Calculated properties

compound	space group	functional	Néel point [K]	mean-field transition temperature T_MF [K]	Weiss temperature [K]	magnon band width [meV]	spin-wave velocity v_sw (maximum) [km/s]	min. magnon speed [km/s]
Ca2MnVO7 (calcium manganese vanadium oxide)	Cm, #8	r²SCAN+U	2.6	5.4	-2.3	1.8	0.82	0.14
MnGa2Br4Cl4	C2/m	r²SCAN+U+rVV10	1.7	2.4	-2.4	0.24	0.18	0.11